Simulation summary

formula  space group  functional  specific isochoric heat capacity c_v at T = 298 K [J/g·K]
CaI2·2H2O  C2/m  r2SCAN+rVV10  0.470
CaTi4(AsO4)6  R-3, rhombohedral  DFT-r2SCAN  0.585